First-principles data

Crystal & Case & Theory & Remark & Result \\
\hline
Si→Al substitution at the NiSi2(110)/Si(110) junction interface & 1.59×10¹⁴/cm² & HSE06 hybrid DFT & the reference site may not be converged; an idealized interface; the same calculation in r2SCAN failed its lab check & impurity energy at the interface relative to the Si interior -2.11 eV; energy of segregation to the interface from within NiSi2 0.03 eV; transfer energy from bulk Si to bulk NiSi2 -2.15 eV \\
Ti_Ni substitutional defect at the interface between NiSi(010) and Si(001) & 1.69×10¹⁴/cm² & HSE06 hybrid DFT & another sort of site lies lower; an idealized interface; the same calculation in r2SCAN failed its lab check & energy of segregation to the interface from within NiSi -1.09 eV; electron barrier change due to interface doping, ΦBn(doped) − ΦBn(clean) 0.03 eV \\
Be substituting for Ga at the Al(001)/GaAs(001) interface, As-terminated & 1.56×10¹⁴/cm² & HSE06 hybrid DFT & the reference site may not be converged; an idealized interface; the same calculation in r2SCAN failed its lab check on Si and Ge & energy of segregation to the interface from within GaAs -0.50 eV \\
Sb substituting for Si at the ZrSi(001)/Si(111) interface & 1.95×10¹⁴/cm² & HSE06 hybrid DFT & the contact is strongly strained; an idealized interface; the same calculation in r2SCAN failed its lab check & impurity energy at the interface relative to the Si interior -1.04 eV; energy of segregation to the interface from within ZrSi -1.46 eV; transfer energy from bulk Si to bulk ZrSi 0.42 eV \\
C in place of Si at the interface of NiSi2(111) on Si(111), type A & 1.95×10¹⁴ per cm² & HSE06 hybrid DFT & another sort of site lies lower; a lone dopant may differ; an idealized interface; the same calculation in r2SCAN failed its lab check & impurity energy at the interface relative to the Si interior -0.11 eV; energy of segregation to the interface from within NiSi2 -2.28 eV; transfer energy from bulk Si to bulk NiSi2 2.17 eV; electron barrier change due to interface doping, ΦBn(doped) − ΦBn(clean) 0.09 eV \\
interstitially incorporated H at the SiO2/Si(001) boundary, graded interface structure & 1.69×10¹⁴/cm² & HSE06 hybrid DFT & another sort of site lies lower; a lone dopant may differ; an idealized interface; this method failed its lab check & impurity energy at the interface relative to the Si interior -0.56 eV; upward shift of the SiO2 band edges relative to silicon caused by the dopant -0.28 eV \\
Si0.75Ge0.25/Si(001) heterojunction with Ga on an interfacial Ge or Si site & 1.69×10¹⁴/cm² & r2SCAN meta-GGA & the alloy is an ordered stand-in & impurity energy at the interface relative to the Si interior -0.15 eV; energy of segregation to the interface from within Si0.75Ge0.25 0.04 eV; transfer energy from bulk Si to bulk Si0.75Ge0.25 -0.18 eV \\
Se replacing N at the interface between Al0.25Ga0.75N and the GaN(0001) substrate & 2.85×10¹⁴/cm² & r2SCAN meta-GGA & - & energy of segregation to the interface from within GaN -0.01 eV; energy of segregation to the interface from within Al0.25Ga0.75N -0.20 eV; impurity energy difference (Al0.25Ga0.75N bulk minus GaN bulk) 0.19 eV \\
Pd(001)/GaN(0001) interface with Se on the N site & 0.71×10¹⁴/cm² & r2SCAN meta-GGA & the reference site may not be converged; an idealized interface; this method failed its lab check on Si and Ge & energy of segregation to the interface from within GaN -2.15 eV \\
Te in place of P at the interface of Au(001) on InP(001) & 1.43×10¹⁴ per cm² & HSE06 hybrid DFT & the reference site may not be converged; a lone dopant may differ; an idealized interface; the same calculation in r2SCAN failed its lab check on Si and Ge & energy of segregation to the interface from within InP -0.89 eV \\